Calculated properties

With r²SCAN, we obtain for PbSn(PO₄)₂ in P2₁/c, No. 14 an electronic contribution to the dielectric constant of 3.25, a lattice contribution to the static dielectric constant of 9.34, a RI of 1.80, a refractive index anisotropy (Δn) of 0.017, a sub-bandgap reflectance of 0.082 and an optical polarizability of 16.3 Å³ per formula unit. With r²SCAN, we obtain for CaIr₂Sn₂ in P4/nmm, No. 129 a V/N of 21.4 Å³/atom. Calculations on Al2CF2 in R-3m with r2SCAN+D3(BJ) yield an electron band mass of 0.48 m0. With r²SCAN, we obtain for Ti₃Si₂ in P4/mbm, No. 127 an enthalpy of formation of -0.80 eV per atom. Calculations on the chalcopyrite cadmium silicon arsenide(110) surface (As-terminated, with CdSi beneath, from the bulk band edges) with HSE06 yield a valence band maximum below the vacuum level of 5.31 eV. Calculations on Ni substituting for Zr in ZrO₂ (zirconia) in P4₂/nmc, No. 137 (1 in 8) with TASK yield a net magnetic moment of the simulation cell (spin only) of 4 Bohr magnetons and a highest spin moment of any atom of 2.159 Bohr magnetons. Calculations on Sc₄CoCu₂Al in R3̄m, No. 166 with r²SCAN yield an unsigned quadrupole coupling constant (QCC) of Cu of 3.14 MHz, a highest zero-field quadrupole resonance frequency of the Cu nuclei of 1.57 MHz, a zz component of the Al electric-field-gradient tensor in its principal axis system of -0.58 ×10²¹ V/m², an EFG asymmetry parameter η at the Al site of 0.00, an unsigned quadrupole coupling constant (QCC) of Al of 2.05 MHz and a highest zero-field quadrupole resonance frequency of the Al nuclei of 0.615 MHz. Calculations on amorphous Si87Mg13 oxynitride with 66% N with r2SCAN+rVV10 (remark: a learned potential made the glass) yield a clamped-ion relative permittivity of 3.44 and a static dielectric constant of 7.87.